Simulation summary

Compound	Space group	Case	Functional	Remark	Result
Ag2MgSiS4	P-42m, tetragonal	-	DFT-PBEsol	-	lowest optical phonon at the zone centre (negative if imaginary) 31.02 cm⁻¹; mean lattice thermal conductivity at 300 K 1.336 W/(m K); lattice thermal conductivity across the c axis at 300 K 1.512 W/(m K); mean lattice thermal conductivity at 300 K with a single isotope of each element 1.341 W/(m K)
Ba2TiMnSe6	P-3m1	+2.25% biaxial strain in the (0001) plane, other dimensions held	DFT-PBEsol	not the ground state	lowest optical phonon at the zone centre (negative if imaginary) -41.79 cm⁻¹
CuGe2As3	Cc, monoclinic	cell parameters taken from CuSn2As3	PET-MAD-S 1.6 (machine-learned potential)	-	lowest optical phonon at the zone centre (negative if imaginary) 66.33 cm⁻¹
CH4	I-43m, cubic	pressure: 0.5 GPa	vdW-DF3-opt2	doubtful: the pseudopotential, basis or grid may have caused an error	lowest optical phonon at the zone centre (negative if imaginary) 193.5 cm⁻¹
MgGeSe2	P63mc, hexagonal	-	r2SCAN+rVV10	-	lowest optical phonon at the zone centre (negative if imaginary) 18.98 cm⁻¹
GaBNP	P3m1, trigonal	pressure: 4 GPa	DFT-PBEsol	-	lowest optical phonon at the zone centre (negative if imaginary) 153.4 cm⁻¹; mean lattice thermal conductivity at 300 K 155.2 W/(m K); lattice thermal conductivity across the c axis at 300 K 181.8 W/(m K); lattice thermal conductivity along the c axis at 300 K 102.0 W/(m K); mean lattice thermal conductivity at 300 K with a single isotope of each element 166.2 W/(m K)
L10 AuCu	P4/mmm	-1% uniaxial strain along [110]	rVV10+SOC	-	lowest optical phonon at the zone centre (negative if imaginary) 131.6 cm⁻¹
InGaSb2	P-4m2	+3.6% shear strain between [110] and [001]	DFT-PBEsol	-	lowest optical phonon at the zone centre (negative if imaginary) 34.13 cm⁻¹
Ni2GeO4	Fd-3m, cubic	-1% isotropic strain within the (001) plane	DFT (r2SCAN)	-	lowest optical phonon at the zone centre (negative if imaginary) 166.4 cm⁻¹
AlGaHgS3Se	P1, triclinic	-	SevenNet-l3i5 (machine-learned potential)	-	lowest optical phonon at the zone centre (negative if imaginary) 49.26 cm⁻¹
Cd2MgS2Se	Imm2, orthorhombic	pressure: 2 GPa	DFT-PBEsol	-	lowest optical phonon at the zone centre (negative if imaginary) 44.94 cm⁻¹
TaHf2Se3Te3	P3m1, trigonal	-4.5% isotropic strain within the (0001) plane	r2SCAN+D3(BJ)	-	lowest optical phonon at the zone centre (negative if imaginary) 18.41 cm⁻¹
WTaSe3Te	P3m1, trigonal	-	rVV10	-	lowest optical phonon at the zone centre (negative if imaginary) 18.40 cm⁻¹
intermetallic Nb3Rh	Pm-3n, cubic	under biaxial strain of +1.5% in the (001) plane, other dimensions fixed	PET-MAD-S 1.6 (machine-learned potential)	-	lowest optical phonon at the zone centre (negative if imaginary) 112.9 cm⁻¹
PbZn3Se2Te2	Amm2	-	DFT (r2SCAN)	-	lowest optical phonon at the zone centre (negative if imaginary) 33.77 cm⁻¹; mean electronic relative permittivity 8.877; long-wavelength refractive index (mean over directions) 2.979
potassium silver carbide KAgC2	P4/mmm, tetragonal	-0.75% isotropic strain within the (110) plane	DFT (LDA)	-	lowest optical phonon at the zone centre (negative if imaginary) 62.00 cm⁻¹